## BeMgTe4Zn2 [P-42m]
PBEsol results
unit cell volume: 221.4 Å³
number of formula units Z: 1
volume per atom: 27.67 Å³

## palladium iodate (Pd(IO3)2) [Pbca]
B3LYP results
cell volume (Z = 4): 642.6 Å³
volume per atom: 17.85 Å³

## AgMn14S14At [C2]
HSE06 results
conventional cell volume: 1384 Å³
number of atoms in the cell: 60

## CaSrZn [P4/nmm]
HSE06 results
unit cell volume (6 atoms): 217.8 Å³

## C2F6S [P2_1/m]
PBEsol+D3(BJ) results
cell volume V (Z = 2): 255.6 Å³
volume per atom: 14.20 Å³

## AlAu [P4/nmm]
OFR2 results
cell volume V (Z = 2): 66.24 Å³

## Cu2NiWS5 [Ibam]
r²SCAN+rVV10 results
conventional cell volume: 1506 Å³
number of formula units Z: 8

## Al4NiSn [P4/mmm]
TM results
cell volume: 108.1 Å³
number of formula units Z: 1

## Cd2HgMg2S6Zn [Cm]
WC results
conventional cell volume (Z = 2): 566.3 Å³

## Co2Ga4GeZn [P-1]
rev-vdW-DF2 results
volume of the unit cell: 248.0 Å³
number of atoms in the cell: 16

## MnPtY [P-62m]
r²SCAN results
unit cell volume: 182.3 Å³
number of atoms in the cell: 9

## HgMg34Se36Zn [P-3m1]
r²SCAN+rVV10 results
unit cell volume (Z = 1): 1466 Å³